Calculated properties

rhombohedral CuNiRhSr (R3m, rhombohedral) | DFT (r2SCAN) | average net Bader charge per Sr atom 1.37 e | average net Bader charge per Ni atom -0.27 e | average net Bader charge per Rh atom -0.84 e | average net Bader charge per Cu atom -0.26 e
trigonal Nb4O15Pb2Sr3 (P3m1, trigonal) | DFT (r2SCAN) | electron effective mass 0.89 m_e
monoclinic CoGe4Ni7 (Pm, monoclinic), neutral Ge vacancy defect (v(Ge)) (site 2 of 4), 24-atom supercell | HISS | DOS within ~0.4 eV of E_F 0.380 states/eV per atom
As30Ge20Se50 glass, holes trapped by the film itself, mean of the individual site values | hybrid DFT (HSE06) (remark: this method missed its lab check; a learned potential made the glass) | effective electron–electron correlation energy U (charge state +1) -0.24 eV